DFT results

| Formula | Symmetry | Functional | Result |
|---|---|---|---|
| CaLaCd2 | Fm-3m, No. 225 | PET-OMAD-S (machine-learned potential) | unit cell volume (16 atoms) 451.0 Å³ |
| BaCaY4O8 | F-43m, No. 216 | WC | volume of the unit cell (56 atoms) 927.0 Å³ |
| Ag4SnSiS6 | Cm, No. 8 | PBEsol | volume of the conventional unit cell 528.2 Å³; number of formula units Z 2; volume per atom 22.01 Å³ |
| NiAs-type molybdenum mononitride | P63/mmc, No. 194 | PBE | volume of the conventional unit cell (4 atoms) 40.11 Å³; volume per atom 10.03 Å³ |
| TcCo2In8 | Cmmm, No. 65 | r²SCAN | conventional cell volume (22 atoms) 480.9 Å³ |
| MgCdZnO3 | P3m1 | MACE-MPA-0 (machine-learned potential) | cell volume 165.3 Å³; number of formula units Z 2 |
| WMo2S2Se4 | Cm, No. 8 | HSE06+D3(BJ) | unit-cell volume 326.6 Å³; number of atoms in the cell 18 |
| Cs6Cr5S8 | I4mm | r²SCAN | conventional cell volume 1153 Å³; number of atoms in the cell 38 |
| RuPbGeTaO6 | F-43m, No. 216 | PET-OMat-S (machine-learned potential) | cell volume (40 atoms) 509.4 Å³ |
| HoGa6 | P4/nbm, No. 125 | r²SCAN | cell volume (14 atoms) 261.1 Å³ |
| Li2LaAlO4 | I-42m | MACE-MPA-0 (machine-learned potential) | volume of the conventional unit cell (Z = 2) 185.1 Å³ |
| MnSe | R-3m | PET-OMat-S (machine-learned potential) | conventional cell volume (hexagonal axes) 119.6 Å³; number of formula units Z 3 |
| NaSbF6 | Fm-3m | r²SCAN | cell volume V 566.4 Å³; number of formula units Z 4 |
| Cu3AsS4 | P-43m | PBEsol | unit cell volume 143.1 Å³; number of atoms in the cell 8; volume per atom 17.89 Å³ |
| NaZnAs | F-43m, No. 216 | r²SCAN+rVV10 | unit cell volume 230.2 Å³; number of atoms in the cell 12 |
| beta-MgMoO4 | C2/m | vdW-DF2 | unit-cell volume (48 atoms) 681.1 Å³ |
| ScGaN2 | R-3m, No. 166 | PET-MAD-S 1.6 (machine-learned potential) | conventional cell volume (hexagonal axes) 124.0 Å³; number of formula units Z 3; volume per atom 10.34 Å³ |
| Y6Cu6InGe2 | C2/m, No. 12 | PBEsol | cell volume 583.9 Å³; number of formula units Z 2; volume per atom 19.46 Å³ |
| Nb5V | C2/m, No. 12 | HSE06 | unit cell volume (12 atoms) 205.2 Å³ |
| FeCrO3 | R-3, No. 148 | r²SCAN | cell volume V (hexagonal axes) 588.6 Å³; number of formula units Z 12 |
| vanadium mononitride | P63/mmc, No. 194 | CHGNet 0.3.0 (machine-learned potential) | unit-cell volume (Z = 2) 34.67 Å³ |
| Ti3Ni2In | P4/mmm, No. 123 | r²SCAN | unit cell volume (Z = 1) 92.40 Å³ |
| ScIn2YN4 | C2/m | PBEsol | unit cell volume (Z = 2) 202.4 Å³ |
| TiNbSi4 | F222, No. 22 | MACE-MPA-0 (machine-learned potential) | volume of the conventional unit cell 347.9 Å³; number of formula units Z 4 |
| Cs2KI3 | P-3m1 | r²SCAN | unit cell volume 323.2 Å³; number of atoms in the cell 6; volume per atom 53.87 Å³ |
| rock salt lead(II) selenide | Fm-3m, No. 225 | HSE06+D3 | unit cell volume 223.0 Å³; number of formula units Z 4 |
| cesium ditungstate | P-1, No. 2 | r²SCAN | volume of the conventional unit cell 483.6 Å³; number of atoms in the cell 22; volume per atom 21.98 Å³ |
| Sr2CmMoO6 | P21/c, No. 14 | r²SCAN+U | cell volume V (20 atoms) 288.8 Å³ |
| Y3Sc3RhSi2 | P-62m, No. 189 | WC | unit-cell volume (9 atoms) 196.7 Å³; volume per atom 21.85 Å³ |
| Na2IrN | P3121, No. 152 | r²SCAN | unit cell volume 631.4 Å³; number of formula units Z 9 |
| ZrRh | Pnma, No. 62 | PBEsol | volume of the conventional unit cell (Z = 4) 141.2 Å³; volume per atom 17.65 Å³ |
| indium(III) oxide | C2/m, No. 12 | PBEsol | unit cell volume (Z = 4) 263.8 Å³ |